BiSnNb6 in Pm-3, No. 200 by MACE-MPA-0 (machine-learned potential) → unit-cell volume (8 atoms) 152.9 Å³, volume per atom 19.11 Å³
CuKTe in P63/mmc, No. 194 by DFT-r2SCAN → unit cell volume (Z = 2) 171.6 Å³, volume per atom 28.60 Å³
Li3Cs2At5 in C2/m, No. 12 by DFT-PBEsol → unit cell volume (20 atoms) 803.7 Å³
GeTiO4 in Cmmm by DFT-PBEsol → unit cell volume (Z = 2) 119.1 Å³, volume per atom 9.928 Å³
NiPtGe2 in Pmn21, No. 31 by PET-OMAD-S (machine-learned potential) → unit-cell volume (Z = 2) 118.1 Å³
hcp Ta in P63/mmc by DFT-PBEsol → volume of the unit cell 36.23 Å³, number of atoms in the cell 2
AlIn5PSb5 in P1, No. 1 by DFT (LDA) → unit cell volume 375.3 Å³, number of formula units Z 1
C2H5N4O3PZn in C2/c, No. 15 by r²SCAN+rVV10 → volume of the unit cell 1352 Å³, number of formula units Z 8
Er3Cu4Si4 in Immm by DFT-r2SCAN → volume of the conventional unit cell 357.7 Å³, number of formula units Z 2, volume per atom 16.26 Å³
Li6TaNbO8 in Pm by DFT-HSE06 → unit-cell volume 180.1 Å³, number of atoms in the cell 16
Rb2TeCl4Br2 in I4/mmm, No. 139 by DFT-PBEsol → unit cell volume (18 atoms) 560.8 Å³
PdPt2NiSi4 in Pm, No. 6 by DFT-PBEsol → cell volume V 112.4 Å³, number of formula units Z 1
AlNb2V3 in P4/mmm, No. 123 by PET-OMat-S (machine-learned potential) → unit cell volume 93.30 Å³, number of atoms in the cell 6, volume per atom 15.55 Å³
Co3Mn in Fm-3m, No. 225 by DFT-r2SCAN → cell volume V (16 atoms) 184.2 Å³
Cd6As3Bi in R-3m by DFT (LDA) → unit cell volume (hexagonal axes, 30 atoms) 755.0 Å³
SnC2O6 in C2, No. 5 by WC → volume of the conventional unit cell (18 atoms) 177.3 Å³, volume per atom 9.848 Å³
BeHgS2 in R3m, No. 160 by DFT (LDA) → unit cell volume (hexagonal axes, 12 atoms) 224.1 Å³
GaAu2Sr in R-3m, No. 166 by SevenNet-0 (machine-learned potential) → unit-cell volume (hexagonal axes, 12 atoms) 292.4 Å³, volume per atom 24.36 Å³
Cd2Mg2SeTe3 in P3m1 by DFT-r2SCAN → volume of the conventional unit cell 260.9 Å³, number of formula units Z 1
Ir3Zn4 in R-3m by DFT-HSE06 → unit cell volume (hexagonal axes, Z = 3) 314.2 Å³, volume per atom 14.96 Å³
In3Co3Pd2 in P-62m, No. 189 by SOGGA11 → unit cell volume 139.3 Å³, number of atoms in the cell 8
rhombohedral LaGaO3 in R-3c by r²SCAN+rVV10 → unit cell volume (hexagonal axes, Z = 6) 351.9 Å³
Au2Ag3 in Immm by DFT-PBEsol → volume of the conventional unit cell (Z = 2) 167.5 Å³, volume per atom 16.75 Å³
NbC (niobium carbide) in F-43m, No. 216 by DFT-PBE → volume of the unit cell 114.2 Å³, number of formula units Z 4
PbSnO2 in P4mm by r²SCAN+rVV10 → conventional cell volume (4 atoms) 72.69 Å³
Pb2TaSiGe4 in P-42m, No. 111 by PET-OMat-S (machine-learned potential) → unit cell volume (8 atoms) 225.6 Å³, volume per atom 28.20 Å³
MgO (magnesium oxide) in F-43m, No. 216 by DFT-PBEsol → conventional cell volume 95.77 Å³, number of atoms in the cell 8
Te (tellurium) in P3121, No. 152 by PET-OMAD-S (machine-learned potential) → volume of the unit cell (3 atoms) 95.48 Å³
Au4TiMg in Cmmm, No. 65 by DFT-PBEsol → unit cell volume 200.1 Å³, number of atoms in the cell 12
Kr in Im-3m by DFT (LDA) → cell volume V 77.27 Å³, number of atoms in the cell 2
LuC3O6H3 in R3m, No. 160 by TM → volume of the conventional unit cell (hexagonal axes) 355.3 Å³, number of atoms in the cell 39
Zn22Ni3 in C2/m, No. 12 by DFT-r2SCAN → volume of the unit cell 680.5 Å³, number of atoms in the cell 50